Simulation summary

r2SCAN gives KHf3TiN5 [R3m] a weighted surface energy of the Wulff shape of 1.00 J/m2, an area fraction of the dominant facet family in the Wulff shape of 57 %, a particle flatness (Wulff model) of 2.19, an equilibrium crystal shape (ECS) elongation of 1, a sphericity Ψ of the equilibrium particle shape of 0.76 and a formation energy at a particle size of 5 nm of -1.573 eV per atom.
r2SCAN+rVV10 gives tetragonal scandium oxide fluoride (ScOF) [P4₂/m, no. 84] a weighted surface energy of the Wulff shape of 0.89 J/m2, an area fraction of the dominant facet family in the Wulff shape of 55 %, a particle flatness (Wulff model) of 1, an equilibrium crystal shape (ECS) elongation of 1.98, a sphericity Ψ of the equilibrium particle shape of 0.84 and a formation energy at a particle size of 5 nm of -3.963 eV per atom.